Computed values

[SG4] Fr2 H3 Rb1 (space group I4/mmm, no. 139): unit cell volume = 367.7 Å³, number of formula units Z = 2, volume per atom = 30.64 Å³
[WC] zinc-blende AlAs: unit cell volume = 183.5 Å³, number of atoms in the cell = 8
[r2SCAN+D3(BJ)-ATM] Ca1 O2 (space group Pna21, no. 33): volume of the unit cell (Z = 4) = 147.4 Å³
[MACE-MPA-0 (machine-learned potential)] Li2 O3 Re1 (space group R-3c, no. 167) (remark: not the ground state): unit cell volume (hexagonal axes) = 334.7 Å³, number of atoms in the cell = 36
[PET-OMAD-S (machine-learned potential)] Be1 Hg4 S5 (space group P3m1, no. 156): cell volume (20 atoms) = 459.2 Å³
[HSE06] Al3 Ga1 S2 Se2 Te2 (space group P1, no. 1): unit cell volume = 273.7 Å³, number of atoms in the cell = 10, volume per atom = 27.37 Å³
[SevenNet-l3i5 (machine-learned potential)] TlHgInBr6 (space group P312): cell volume = 330.2 Å³, number of atoms in the cell = 9
[PBE+D3(BJ)] CdZnSe2 (space group P3m1): conventional cell volume = 310.1 Å³, number of formula units Z = 3